Computed values

Compound & Space group & Functional & Result \\
\hline
CsRbAu2SSe & Amm2 & DFT-r2SCAN & volume of the conventional unit cell 449.1 Å³; number of formula units Z 2 \\
orthorhombic AlNbO4 & Cmmm & DFT-r2SCAN & volume of the unit cell 123.6 Å³; number of atoms in the cell 12 \\
tetragonal GeO & I4/m & vdW-DF-C09 & unit-cell volume (16 atoms) 267.8 Å³; volume per atom 16.74 Å³ \\
hexagonal Ta2NbC3 & P-6m2 & PET-OMat-S (machine-learned potential) & unit cell volume 159.3 Å³; number of formula units Z 2 \\
Ni4Ge3P9 & R3 & DFT-r2SCAN & unit-cell volume (hexagonal axes) 740.2 Å³; number of atoms in the cell 48; volume per atom 15.42 Å³ \\
BiScTeO6 & P-31c & DFT-r2SCAN & cell volume (Z = 2) 243.0 Å³; volume per atom 13.50 Å³ \\
tetragonal KBiTi2O6 & P4/mmm & DFT-PBEsol & cell volume V 117.6 Å³; number of formula units Z 1 \\
orthorhombic PdHgIn4 & Imma & PET-MAD-S 1.6 (machine-learned potential) & unit-cell volume (Z = 8) 1152 Å³ \\
monoclinic Rh3Cu7 & Cm & DFT-PBEsol & cell volume V (20 atoms) 242.6 Å³; volume per atom 12.13 Å³ \\
monoclinic Gd2CuPtAl8Ge4 & C2/m & SevenNet-l3i5 (machine-learned potential) & unit cell volume (Z = 2) 627.2 Å³; volume per atom 19.60 Å³ \\
CaMg2NAs & P4/mmm & AM05 & unit cell volume (5 atoms) 85.91 Å³ \\
monoclinic NbAs2 & C2/m & rev-vdW-DF2 & volume of the unit cell (12 atoms) 223.2 Å³ \\
hexagonal ReIr3 & P63/mmc & TPSS & cell volume (Z = 2) 114.8 Å³; volume per atom 14.35 Å³ \\
tetragonal Ti3Pt3Ge2Si & I-4m2 & PET-MAD-S 1.6+D3(BJ) (machine-learned potential) & cell volume (18 atoms) 306.7 Å³ \\
monoclinic CsLi2(OH)3 & P21/m & DFT-r2SCAN & unit cell volume 204.1 Å³; number of atoms in the cell 18 \\
rhombohedral BaGeF & R-3m & vdW-DF2 & volume of the unit cell (hexagonal axes, 18 atoms) 473.4 Å³ \\
tetragonal Ta2Ge & I4/mcm & PET-MAD-S 1.6 (machine-learned potential) & unit cell volume 200.3 Å³; number of formula units Z 4 \\
rhombohedral TlRhF6 & R-3 & DFT-r2SCAN & unit cell volume (hexagonal axes) 324.5 Å³; number of formula units Z 3; volume per atom 13.52 Å³ \\
trigonal Ga3AlAsSb3 & P3m1 & DFT-PBEsol & volume of the unit cell 217.7 Å³; number of formula units Z 1 \\
trigonal HgAs2O6 & P-31m & DFT-PBE & volume of the unit cell 108.9 Å³; number of formula units Z 1 \\
tetragonal YHfSnN3 & P4/nmm & r²SCAN+rVV10 & volume of the unit cell (12 atoms) 174.0 Å³ \\
trigonal La3ThPO5 & P3m1 & DFT-r2SCAN & unit cell volume (10 atoms) 180.5 Å³; volume per atom 18.05 Å³ \\
GeIrO4 & P2/m & DFT-r2SCAN & unit cell volume (6 atoms) 71.16 Å³ \\
CsRbRe2N4F4 & C2 & DFT-PBEsol & cell volume 427.7 Å³; number of atoms in the cell 24 \\
rhombohedral InAlNbTe5 & R3m & r²SCAN+rVV10 & cell volume (hexagonal axes, 24 atoms) 724.1 Å³ \\
triclinic Na4GeO4 & P-1 & DFT-r2SCAN & unit cell volume (18 atoms) 241.7 Å³ \\
monoclinic Cd4S3Se & C2/m & DFT-r2SCAN & unit cell volume 335.2 Å³; number of formula units Z 2; volume per atom 20.95 Å³ \\
tetragonal VWMoMn & P4/nmm & DFT-PBEsol & unit cell volume (8 atoms) 108.4 Å³ \\
orthorhombic TiNiAl4 & F222 & DFT-HSE06 & unit cell volume (Z = 4) 358.0 Å³ \\
Ni2Si3 & P63/mmc & DFT-r2SCAN & cell volume 128.3 Å³; number of atoms in the cell 10 \\
tetragonal WMoC & I-4m2 & DFT-PBEsol & volume of the conventional unit cell 145.5 Å³; number of formula units Z 4 \\
Ge3C & P-6m2 & PET-OMat-S (machine-learned potential) & conventional cell volume 144.8 Å³; number of formula units Z 2 \\